Computed values

α-quartz SiO2 in P3221, Zr on Si's site next to interstitial H / r2SCAN / (+1/-1) charge transition level above the VBM 4.00 eV